First-principles data

Mg8CoAl15O32 [R-3m] was studied in DFT-r2SCAN, where its cell volume (hexagonal axes) equals 1584 Å³ and its number of atoms in the cell equals 168.
C1 Er1 Na2 O7 P1 [P21/m, No. 11] was studied in PBE0, where its cell volume equals 332.4 Å³, its number of atoms in the cell equals 24 and its volume per atom equals 13.85 Å³.
Within r2SCAN+D3(BJ), niobium oxide dibromide [C2, No. 5] is found to have a cell volume (Z = 4) of 367.3 Å³.
Ca3 Pb2 Sr1 [Pn-3m, No. 224] was studied in DFT-r2SCAN, where its cell volume equals 459.8 Å³ and its number of formula units Z equals 2.